Simulation summary

Q: What does r²SCAN+rVV10 give for C$_{18}$H$_{16}$N$_2$S$_2$ (P2$_1$/c)?
A: The electron effective mass is 4.30 electron masses.